DFT results

Crystal, Space group, Case, Method, Remark, Defect formation enthalpy ΔHf [eV]
In3Ga3As2Sb4, P3m1, "neutral As-on-Ga antisite (site 1 of 3), 36-atom cell, from the pure elements", DFT-LDA, doubtful: it includes the strain energy of another functional's geometry, 1.36
Al₂Cu₄AgNi, "R3m, rhombohedral", "Al_Ag⁰ center, 32-atom simulation cell, with respect to the elemental phases", DFT (PBEsol), -, -0.54
PtTiS₄, "P-3m1, trigonal", "Ti_Pt⁰ center, 24-atom simulation cell, with respect to the elemental phases", rev-vdW-DF2, -, -2.42
Ir₂YSi₂, "I4/mmm, tetragonal", "V_Si⁰ center, Si-rich", r2SCAN meta-GGA, -, 3.32